PET-OMat-S (machine-learned potential) predicts that Sr2TaNO3 [Immm] has a conventional cell volume (Z = 2) of 210.2 Å³.

r2SCAN+rVV10 predicts that In2B4PSb5 [P3m1] has a cell volume (Z = 1) of 258.0 Å³.

DFT (r2SCAN) predicts that Cu7S3Cl4 [P3m1] has a volume of the conventional unit cell of 262.1 Å³, a number of atoms in the cell of 14 and a volume per atom of 18.72 Å³.

DFT (PBEsol) predicts that LaY2Al9 [R-3m] has a unit cell volume (hexagonal axes, 36 atoms) of 707.3 Å³.

r2SCAN+rVV10 predicts that W2O5Cl2 [C2/c] has a unit cell volume of 634.7 Å³ and a number of formula units Z of 4.

DFT (PBEsol) gives Zn2SiGeP4 [Pc] a unit cell volume of 307.5 Å³, a number of formula units Z of 2 and a volume per atom of 19.22 Å³.

PET-MAD-S 1.6+D3(BJ) (machine-learned potential) predicts that In2GaSbAs2 [P3m1] has a volume of the conventional unit cell of 168.7 Å³ and a number of atoms in the cell of 6.

DFT (PBEsol) predicts that AlMo3 [P4/mmm] has a unit cell volume (4 atoms) of 60.59 Å³ and a volume per atom of 15.15 Å³.

r2SCAN+rVV10 predicts that Zr(CO3)2 [Pbcn] has a unit cell volume of 506.5 Å³, a number of formula units Z of 4 and a volume per atom of 14.07 Å³.

PET-OMAD-S (machine-learned potential) gives Ba2Se3 [P-1] a cell volume V of 165.8 Å³ and a number of atoms in the cell of 5.

DFT (r2SCAN) gives AgPbSeF [P4/nmm] a volume of the conventional unit cell of 162.3 Å³ and a number of formula units Z of 2.

DFT (r2SCAN) predicts that LuGaO3 [P6_3/mmc] has a volume of the conventional unit cell of 119.1 Å³ and a number of atoms in the cell of 10.

DFT (r2SCAN) gives Ti4Cu3 [P6/mmm] a unit cell volume (Z = 1) of 100.9 Å³.

AM05 gives SnGe5Se5Te [P2/m] a unit-cell volume (Z = 1) of 277.2 Å³ and a volume per atom of 23.10 Å³.

hybrid DFT (HSE06) predicts that Cd2CoPtN [P4/mmm] has a cell volume (Z = 1) of 75.88 Å³ and a volume per atom of 15.18 Å³.

DFT (r2SCAN) gives ordered SnS0.5SeTe0.5 [Imm2] a unit cell volume (24 atoms) of 675.6 Å³.